Computed values

With r2SCAN, we obtain for Ga3RhSc3Ge2 in P-62m an energy above the hull (EAH) of 0.0 meV per atom, a cohesive energy of 4.60 eV/atom, a DOS at the Fermi level of 0.26 per eV per atom, a Sommerfeld parameter γ from the bare DOS at EF of 5.49 mJ/(mol K²) and a mass density of 6.35 g/cc.

With PBEsol, we obtain for CuInO2 in C2/m (remark: doubtful: it relaxed to a cell whose proportions differ from the given one's by over 8%) a directionally averaged linear coefficient of thermal expansion (CTE) at room temperature of 3.367 ×10⁻⁶ K⁻¹, a macroscopic Grüneisen parameter at room temperature of 0.520, a Cp (300 K) of 80.84 J/(mol K) and an entropy at 298.15 K of 97.76 J/(mol K).

With r2SCAN+rVV10, we obtain for CrBaRbS4 in P21/m an energy above the hull (EAH) of 75 meV per atom, a cohesive energy of 4.11 eV/atom, a DOS at the Fermi level of 0.35 per eV per atom, a Sommerfeld parameter γ from the bare DOS at EF of 5.81 mJ/(mol K²) and a mass density of 3.50 g/cc.

Calculations on TiP2 in Pnma with r2SCAN yield a S_vib at 50 K of 1.2 J/(mol K), a S_vib at 100 K of 9.9 J/(mol K), a S_vib at 200 K of 37.5 J/(mol K), a S_vib at 298 K of 61.2 J/(mol K), a S_vib at 600 K of 109.2 J/(mol K) and a S_vib at 1000 K of 146.4 J/(mol K).

Calculations on amorphous Si50B45Al5 oxide with r2SCAN+rVV10 (remark: a learned potential made the glass; the cells have voids) yield a vibrational entropy at room temperature of 1.66 k_B per atom and a vibrational zero-point energy of 115 meV per atom.

With r2SCAN, we obtain for Y2MgInC in P4/mmm an energy above the hull (EAH) of 71 meV per atom, a cohesive energy of 4.45 eV/atom, a DOS at the Fermi level of 0.60 per eV per atom, a Sommerfeld parameter γ from the bare DOS at EF of 7.00 mJ/(mol K²) and a mass density of 5.03 g/cc.

Calculations on Sc4AsS3 in I4/mmm with r2SCAN yield an energy above the hull (EAH) of 9 meV per atom, a cohesive energy of 5.47 eV/atom, a DOS at the Fermi level of 0.45 per eV per atom, a Sommerfeld parameter γ from the bare DOS at EF of 8.56 mJ/(mol K²) and a mass density of 3.95 g/cc.

With r2SCAN, we obtain for Al4ScY in F-43m an energy above the hull (EAH) of 11 meV per atom, a cohesive energy of 4.30 eV/atom, a DOS at the Fermi level of 0.58 per eV per atom, a Sommerfeld parameter γ from the bare DOS at EF of 8.16 mJ/(mol K²) and a mass density of 3.50 g/cc.